Simulation summary

Crystal	Space group	Method	Remark	Result
W$_2$BaTeO$_9$	#4	r2SCAN	signs depend on the cell's orientation	r$_{61}$ 0.49 pm/V; r$_{63}$ 0.07 pm/V
AsOF	#9	r2SCAN and r2SCAN+rVV10	signs depend on the cell's orientation	r$_{31}$ -0.13 pm/V; r$_{51}$ 0.06 pm/V; r$_{21}$ -0.04 pm/V; r$_{13}$ 0.03 pm/V
BiTeO$_4$	#5	r2SCAN	signs depend on the cell's orientation	r$_{63}$ -0.68 pm/V; r$_{52}$ 0.34 pm/V
calcium gallium rhodium oxide Ca$_2$GaRhO$_5$	#36	r2SCAN	signs depend on the cell's orientation	r$_{33}$ 1.06 pm/V; r$_{42}$ -0.79 pm/V; r$_{51}$ 0.44 pm/V; r$_{13}$ 0.37 pm/V; r$_{23}$ -0.28 pm/V